Simulation summary

PET-OMAD-S+D3(BJ) (machine-learned potential) predicts that NbP (I4_1md) has a volume of the conventional unit cell (Z = 4) of 120.2 Å³ and a volume per atom of 15.03 Å³.
revTPSS predicts that BaPtSi3 (I4mm) has a volume of the conventional unit cell (10 atoms) of 192.1 Å³.
r2SCAN meta-GGA predicts that Lu3C2I (P-3m1) has a volume of the conventional unit cell of 115.5 Å³, a number of atoms in the cell of 6 and a volume per atom of 19.25 Å³.
r2SCAN+rVV10 predicts that CsAs2Se4 (P-1) has a volume of the conventional unit cell of 403.6 Å³, a number of formula units Z of 2 and a volume per atom of 28.83 Å³.